DFT results

crystal  space group  system  method  remark  magnetic moment [μB/atom]
MnCuGa  #189  -  r²SCAN  -  0.00
RbMnH4  C2/m  -  r²SCAN  -  0.50
CuC6H8O4·2H2O  #2  -  r2SCAN+rVV10  -  0.04
CsSc4Zr2N7  #166  -  r²SCAN  -  0.00
KMn(SO4)2  #12  -  r2SCAN+U  -  0.00
Fe3Al5  P4/mmm  (110) surface, 8.3 Å film  r²SCAN  doubtful  0.41
K3Bi2  #15  -  r2SCAN+rVV10  -  0.00
Ba2NiPt  #160  -  r2SCAN+rVV10  -  0.04
Hf2ZrCrN4  #47  -  r2SCAN+rVV10  -  0.36
ScAl3O6  Pca21  -  r²SCAN  -  0.00
ReTe2  #164  -  PBEsol  -  0.34
Fe7RuO12  #1  -  r2SCAN+U  -  0.20